Compound & Space group & Functional & States at the Fermi level [per eV per atom] \\
\hline
orthorhombic Au₂PdAl & Cmcm, orthorhombic & DFT-r2SCAN & 0.30 \\
tetragonal CuCoAlSe₄ & P4₁22, tetragonal & DFT-r2SCAN & 0.56 \\
hexagonal Gd₃Mg₃TlIn₂ & P-62m, hexagonal & DFT-r2SCAN & 0.12 \\
V3RuIr6 & P21/m & DFT-r2SCAN & 0.55 \\
orthorhombic Ti₈MoGa₂ & Immm, orthorhombic & DFT-r2SCAN & 0.77 \\
tetragonal Ag₁₂Zn₃Al & P4/mmm, tetragonal & DFT-r2SCAN & 0.28 \\
hexagonal YSc₁₁ & P6/mmm, hexagonal & DFT-r2SCAN & 1.04 \\
monoclinic Ba₆AsSe₂I₃ & C2/m, monoclinic & r2SCAN+rVV10 & 0.39 \\
trigonal AgNb₂S₄ & P3m1, trigonal & r2SCAN+rVV10 & 0.39 \\
tetragonal ScCoIrSi₂ & I-4m2, tetragonal & DFT-r2SCAN & 0.43 \\
rhombohedral La₆BiO₁₂ & R-3, rhombohedral & DFT-r2SCAN & 0.51 \\
hexagonal Nb₄AuC₂As & P-6m2, hexagonal & DFT-r2SCAN & 0.32 \\